r²SCAN run on argyrodite-type Ag₇AsS₆ finished: EFG tensor eigenvalue Vzz for As = 1.28 ×10²¹ V/m², EFG asymmetry (As) = 0.00, absolute value of the nuclear quadrupole coupling constant of arsenic = 9.65 MHz, highest NQR transition frequency for As = 4.83 MHz
r²SCAN run on intermetallic MoPd₆Ag (P4/mmm) finished: EFG tensor eigenvalue Vzz for Mo = 1.24 ×10²¹ V/m², EFG asymmetry (Mo) = 0.00, absolute value of the nuclear quadrupole coupling constant of molybdenum = 0.662 MHz, highest NQR transition frequency for Mo = 0.199 MHz, EFG tensor eigenvalue Vzz for Ag = 2.47 ×10²¹ V/m², EFG asymmetry (Ag) = 0.00
r2SCAN+U run on Ba2LaUO6 (I4/m) finished: EFG tensor eigenvalue Vzz for Ba = -15.0 ×10²¹ V/m², EFG asymmetry (Ba) = 0.00, absolute value of the nuclear quadrupole coupling constant of barium = 85.4 MHz, highest NQR transition frequency for Ba = 42.7 MHz, EFG tensor eigenvalue Vzz for La = -1.69 ×10²¹ V/m², EFG asymmetry (La) = 0.00
r²SCAN run on intermetallic Nb₂PdIn (Pmma) finished: EFG tensor eigenvalue Vzz for Pd = 4.02 ×10²¹ V/m², EFG asymmetry (Pd) = 0.32, absolute value of the nuclear quadrupole coupling constant of palladium = 64.2 MHz, highest NQR transition frequency for Pd = 18.9 MHz, EFG tensor eigenvalue Vzz for In = -4.32 ×10²¹ V/m², EFG asymmetry (In) = 0.96
r²SCAN run on Y₂Ru₃Si (yttrium ruthenium silicide) (P6₃/mmc) finished: EFG tensor eigenvalue Vzz for Y = 0.99 ×10²¹ V/m², EFG asymmetry (Y) = 0.00, EFG tensor eigenvalue Vzz for Ru = -7.95 ×10²¹ V/m², EFG asymmetry (Ru) = 0.78, absolute value of the nuclear quadrupole coupling constant of ruthenium = 88.4 MHz, highest NQR transition frequency for Ru = 24.3 MHz
r2SCAN+rVV10 run on K₃AuS₂ (potassium gold sulfide) (R3̄c) finished: EFG tensor eigenvalue Vzz for K = 1.23 ×10²¹ V/m², EFG asymmetry (K) = 0.75, absolute value of the nuclear quadrupole coupling constant of potassium = 1.79 MHz, highest NQR transition frequency for K = 0.976 MHz, EFG tensor eigenvalue Vzz for S = 10.3 ×10²¹ V/m², EFG asymmetry (S) = 0.00
r2SCAN+rVV10 run on KBa₄Bi₃O (potassium barium bismuth oxide) (I4/mcm) finished: EFG tensor eigenvalue Vzz for K = 1.84 ×10²¹ V/m², EFG asymmetry (K) = 0.00, absolute value of the nuclear quadrupole coupling constant of potassium = 2.69 MHz, highest NQR transition frequency for K = 1.34 MHz, EFG tensor eigenvalue Vzz for Ba = -8.48 ×10²¹ V/m², EFG asymmetry (Ba) = 0.89
r2SCAN+rVV10 run on Bi1 Cl2 F6 Pa1 (Pmmn) finished: EFG tensor eigenvalue Vzz for Bi = 72.0 ×10²¹ V/m², EFG asymmetry (Bi) = 0.55, absolute value of the nuclear quadrupole coupling constant of bismuth = 735 MHz, highest NQR transition frequency for Bi = 119 MHz, EFG tensor eigenvalue Vzz for Pa = 18.2 ×10²¹ V/m², EFG asymmetry (Pa) = 0.26
r2SCAN+rVV10 run on Ag₂MnAlSe₄ (silver manganese aluminum selenide) (I4̄) finished: EFG tensor eigenvalue Vzz for Mn = -0.85 ×10²¹ V/m², EFG asymmetry (Mn) = 0.00, absolute value of the nuclear quadrupole coupling constant of manganese = 6.75 MHz, highest NQR transition frequency for Mn = 2.03 MHz, EFG tensor eigenvalue Vzz for Al = -0.09 ×10²¹ V/m², EFG asymmetry (Al) = 0.00
r²SCAN run on intermetallic Li₃MgHg₂ (P3̄m1) finished: EFG tensor eigenvalue Vzz for Mg = 0.22 ×10²¹ V/m², EFG asymmetry (Mg) = 0.00, absolute value of the nuclear quadrupole coupling constant of magnesium = 1.07 MHz, highest NQR transition frequency for Mg = 0.322 MHz
r²SCAN run on intermetallic Zr₄AlSn (I422) finished: EFG tensor eigenvalue Vzz for Zr = 6.05 ×10²¹ V/m², EFG asymmetry (Zr) = 0.66, absolute value of the nuclear quadrupole coupling constant of zirconium = 25.8 MHz, highest NQR transition frequency for Zr = 7.21 MHz, EFG tensor eigenvalue Vzz for Al = 2.66 ×10²¹ V/m², EFG asymmetry (Al) = 0.00
r2SCAN+rVV10 run on C₆H₁₀CuN₈O₆ (P1̄) finished: EFG tensor eigenvalue Vzz for Cu = 2.25 ×10²¹ V/m², EFG asymmetry (Cu) = 0.40, absolute value of the nuclear quadrupole coupling constant of copper = 12.0 MHz, highest NQR transition frequency for Cu = 6.15 MHz
r²SCAN run on intermetallic Mg₃Ag₆Ga (P2₁/m) finished: EFG tensor eigenvalue Vzz for Ga = -2.81 ×10²¹ V/m², EFG asymmetry (Ga) = 0.39, absolute value of the nuclear quadrupole coupling constant of gallium = 11.6 MHz, highest NQR transition frequency for Ga = 5.95 MHz
r²SCAN run on CaLaMg2Co (P4/mmm) finished: EFG tensor eigenvalue Vzz for Ca = 0.56 ×10²¹ V/m², EFG asymmetry (Ca) = 0.00, absolute value of the nuclear quadrupole coupling constant of calcium = 0.557 MHz, highest NQR transition frequency for Ca = 0.119 MHz, EFG tensor eigenvalue Vzz for La = 8.48 ×10²¹ V/m², EFG asymmetry (La) = 0.00
r2SCAN+rVV10 run on S1 Se2 Sn1 Y4 (Imma) finished: EFG tensor eigenvalue Vzz for Sn = -0.90 ×10²¹ V/m², EFG asymmetry (Sn) = 0.84, EFG tensor eigenvalue Vzz for S = -1.40 ×10²¹ V/m², EFG asymmetry (S) = 0.92, absolute value of the nuclear quadrupole coupling constant of sulfur = 2.36 MHz, highest NQR transition frequency for S = 1.33 MHz
r²SCAN run on CaY2Pd3Al3 (Amm2) finished: EFG tensor eigenvalue Vzz for Ca = -0.60 ×10²¹ V/m², EFG asymmetry (Ca) = 0.75, absolute value of the nuclear quadrupole coupling constant of calcium = 0.594 MHz, highest NQR transition frequency for Ca = 0.120 MHz, EFG tensor eigenvalue Vzz for Y = -4.09 ×10²¹ V/m², EFG asymmetry (Y) = 0.78